We ran r2SCAN+rVV10 on tetragonal Ba2VInAl2S8 in P-42m, no. 111 (remark: doubtful) and found that its hole mass (harmonic mean over directions) is 1.423 m_e.

When a titanium atom occupying a tantalum lattice site in orthorhombic AgTaS3 in Cmcm, no. 63 is calculated with HSE06, the transition level above valence band (0/-1) is 0.02 eV and the transition level below conduction band (0/-1) is 0.36 eV.

When hexagonal Hf2TaMn3 in P6_3/mmc, no. 194 is calculated with r2SCAN, the volume is 16.7 Å³/atom.

We ran BEEF-vdW on the (11-20) surface of LaAlSi2 in P-3m1 (6.2 Å film) (remark: doubtful: it includes the strain energy of another functional's geometry) and found that its surface energy is 0.98 J/m2.

When Sr2CuZnO2Se2 in P3m1 (at 300 K) is calculated with r2SCAN, the lattice thermal conductivity (a) is 4.8 W/(m K), the lattice thermal conductivity (b) is 4.8 W/(m K) and the lattice thermal conductivity (c) is 1.8 W/(m K).

We ran r2SCAN+rVV10 on tetragonal CuIn2AsTe2 in I-4m2, no. 119 and found that its bulk over shear modulus is 2.31, its longitudinal sound speed is 3.82 km/s, its transverse sound speed is 2.00 km/s, its mean sound speed is 2.24 km/s, its Debye temperature is 216 K and its minimum lattice thermal conductivity is 0.46 W/(m K).

We ran r2SCAN on rhombohedral ZnGeF6 in R-3, no. 148 and found that its elastic constant (C15) is -8.4 GPa.

We ran DD-RSH-CAM on dysprosium on the niobium site in scheelite-type DyNbO4 (remark: further charges may be stable; 4f levels left out) and found that its transition level above valence band (+3/+2) is 0.95 eV, its transition level below conduction band (+3/+2) is 5.67 eV, its transition level above valence band (+2/-2) is 2.02 eV and its transition level below conduction band (+2/-2) is 4.60 eV.

We ran r2SCAN on monoclinic La4AgC in C2/c, no. 15 and found that its electrons per atom (filled shells, C 2p) is 3.0 and its band centre from the Fermi level (filled shells, C 2p) is -2.07 eV.

When a fluorine atom occupying an oxygen lattice site in rhombohedral Y6WO12 in R-3, no. 148 (18f lattice site located at 0.03, 0.22, 0.4) is calculated with r2SCAN with HSE06 band edges, the transition level above valence band (+1/0) is 3.73 eV and the transition level below conduction band (+1/0) is 0.80 eV.

When neutral cadmium on the zinc site (site 2 of 2) in monoclinic Mg3CdZn2Se6 in Cm, no. 8 (simulation box of 36 atoms) is calculated with r2SCAN+D3(BJ)-ATM, the theoretical widest gap near the Fermi level is 2.130 eV and the theoretical gap between filled and empty levels is 2.130 eV.

When the (100) face of tetragonal CdGaAlTe4 in I-4, no. 82 is calculated with r2SCAN, the surface energy is 0.38 J/m2.